DFT results

* MgAgAs-type YbPdSb: r2SCAN+rVV10 unit cell volume (Z = 4) 279.1 Å³
* L12 ScAl3 (Pm-3m): PET-OMat-S (machine-learned potential) unit cell volume (Z = 1) 69.18 Å³, volume per atom 17.29 Å³
* MgBeGeO4 (Pnma): DFT-HSE06 unit cell volume 257.3 Å³, number of atoms in the cell 28
* NbCoCu4 (F-43m): DFT-HSE06 unit cell volume (24 atoms) 297.6 Å³
* As2O5 (C2/c): DFT-HSE06 unit cell volume 321.7 Å³, number of atoms in the cell 28
* RbNaAl2Te4 (C2/c): r2SCAN+rVV10 unit cell volume 2225 Å³, number of atoms in the cell 64
* Hf2InSi2 (Immm): DFT-r2SCAN unit cell volume (Z = 2) 180.1 Å³
* Ba2AgGa4Ge3 (P-4m2): DFT-r2SCAN unit cell volume (Z = 1) 229.8 Å³
* SrPdCu2 (Pmmn): DFT-r2SCAN unit cell volume 161.0 Å³, number of formula units Z 2
* NaAgCd4Ga2Se8 (Pm): DFT-r2SCAN unit cell volume (Z = 1) 439.0 Å³
* Na2Sn2O5 (P4/mmm): DFT-PBE unit cell volume 128.0 Å³, number of atoms in the cell 9
* KIrS2 (P-3m1): DFT-PBE unit cell volume (4 atoms) 83.00 Å³